First-principles data

According to r2SCAN+rVV10, TiGeTe3 (space group Pnma) has a unit cell volume (20 atoms) of 583.2 Å³ and a volume per atom of 29.16 Å³.

At the DFT (PBEsol) level, HfZr3Pt4Pd8 (space group I4/mmm) shows a unit cell volume of 502.3 Å³ and a number of formula units Z of 2.

At the r2SCAN meta-GGA level, Ca2ThS3 (space group C2/m) shows a unit cell volume of 556.1 Å³, a number of formula units Z of 4 and a volume per atom of 23.17 Å³.

According to DFT (PBEsol), CaSiN2 (space group I-42d) has a unit cell volume (16 atoms) of 190.7 Å³ and a volume per atom of 11.92 Å³.

According to r2SCAN meta-GGA, NiIr5 (space group Cmmm) has a unit cell volume (12 atoms) of 165.5 Å³.

According to SevenNet-l3i5 (machine-learned potential), NbPdSi (space group I4mm) has a unit cell volume of 94.87 Å³ and a number of atoms in the cell of 6.

According to r2SCAN+rVV10, TaO2F (space group P4/mmm) has a unit cell volume of 60.12 Å³, a number of formula units Z of 1 and a volume per atom of 15.03 Å³.

At the DFT (PBEsol) level, PtRh2Cu (space group Cmmm) shows a unit cell volume of 108.1 Å³, a number of atoms in the cell of 8 and a volume per atom of 13.51 Å³.